Computed values

Formula	Symmetry	Method	Result
Na4MgGe2Se6	C2, monoclinic	r²SCAN	average phonon frequency of the Na atoms 136 cm⁻¹; average phonon frequency of the Mg atoms 182 cm⁻¹; average phonon frequency of the Ge atoms 208 cm⁻¹; average phonon frequency of the Se atoms 126 cm⁻¹
MnI2	P-3m1	r²SCAN+U+rVV10	average phonon frequency of the Mn atoms 127 cm⁻¹; average phonon frequency of the I atoms 82 cm⁻¹